First-principles data

The (11-20) surface of Cs5CuSb2 [R-3m] (12.7 Å thick layer) was studied in DFT (PBEsol), where its surface electron affinity χ equals 1.6 eV.
The (110) surface of AgCd2AlO4 [I-42m] (ending in AgAlO2 over O, from the bulk band edges) was studied in DFT (r2SCAN), where its surface electron affinity χ equals 5.4 eV.
The (10-10) surface of NaSm3SiS7 [P63] (ending in S over S and Sm, from the bulk band edges) was studied in DFT (r2SCAN) (remark: 4f levels left out), where its surface electron affinity χ equals 3.8 eV.
The (112) surface of calcium selenate [I4_1/a] (O-terminated, with O, O and O beneath, from the bulk band edges) was studied in hybrid DFT (HSE06), where its surface electron affinity χ equals 3.4 eV.